DFT results

Q: What does HSE06+D3(BJ) give for orthorhombic Au3SF2 (Immm, No. 71) (uniaxial strain ∥ [100]: +2.4%)?
A: The lowest optical phonon at the zone centre (negative if imaginary) is -105.0 cm⁻¹.

Q: What does PET-OMat-S (machine-learned potential) give for hexagonal BiTiS2 (P-6m2, No. 187) (at the lattice parameters of TiBiSe2)?
A: The lowest optical phonon at the zone centre (negative if imaginary) is -34.42 cm⁻¹.

Q: What does GGA-PBEsol give for hexagonal NbTi2Si3 (P-6m2, No. 187)?
A: The lowest optical phonon at the zone centre (negative if imaginary) is 109.9 cm⁻¹.

Q: What does r²SCAN give for Na2ThAs2 (P-3m1) (+1.2% biaxial strain in the (11-20) plane)?
A: The lowest optical phonon at the zone centre (negative if imaginary) is 98.19 cm⁻¹.

Task: estimate the GGA-PBEsol result for tetragonal AlGa4N4As (I-4m2, No. 119) (pressure: 20 GPa).
Answer: lowest optical phonon at the zone centre (negative if imaginary) 50.14 cm⁻¹

Task: estimate the EAM (force field) result for monoclinic Ag3Au8 (C2/m, No. 12).
Answer: lowest optical phonon at the zone centre (negative if imaginary) 40.00 cm⁻¹

Task: estimate the HSE result for trigonal Hg2CsRbAs2 (P-3m1, No. 164).
Answer: lowest optical phonon at the zone centre (negative if imaginary) 29.06 cm⁻¹

Q: What does PET-MAD-S 1.6 (machine-learned potential) give for rhombohedral GaAl3InCuO8 (R3m, No. 160) ((0001) biaxial strain, ε = -1%)?
A: The lowest optical phonon at the zone centre (negative if imaginary) is 71.54 cm⁻¹.

Q: What does r²SCAN give for triclinic Cd2Mg4TeSe5 (P1, No. 1) (uniaxial strain ∥ [001]: -2%)?
A: The lowest optical phonon at the zone centre (negative if imaginary) is 40.64 cm⁻¹, the mean electronic relative permittivity is 5.001 and the long-wavelength refractive index (mean over directions) is 2.236.

Task: estimate the HSE result for tetragonal In2Pd (I4/mcm, No. 140) ((100) biaxial strain, ε = +1.6%).
Answer: lowest optical phonon at the zone centre (negative if imaginary) 73.41 cm⁻¹

Q: What does HSE give for tetragonal Al2PbMn (I4/mmm, No. 139)?
A: The lowest optical phonon at the zone centre (negative if imaginary) is 43.09 cm⁻¹.

Task: estimate the GGA-PBEsol result for rock-salt InAs (Fm-3m, No. 225) ((001) biaxial strain, ε = +1%).
Answer: lowest optical phonon at the zone centre (negative if imaginary) 107.7 cm⁻¹

Q: What does GGA-PBEsol give for Zn3AsCl2I (Pm)?
A: The lowest optical phonon at the zone centre (negative if imaginary) is 42.04 cm⁻¹.

Q: What does HSE give for cubic VAlO4 (F-43m, No. 216) ((001) biaxial strain, ε = +1%)?
A: The lowest optical phonon at the zone centre (negative if imaginary) is 42.64 cm⁻¹.

Task: estimate the SevenNet-l3i5 (machine-learned potential) result for hexagonal CuHf2C (P6_3/mmc, No. 194).
Answer: lowest optical phonon at the zone centre (negative if imaginary) 46.29 cm⁻¹

Task: estimate the r²SCAN result for Ba2SeH2 (I4/mmm) (-1% biaxial strain in the (100) plane).
Answer: lowest optical phonon at the zone centre (negative if imaginary) 73.76 cm⁻¹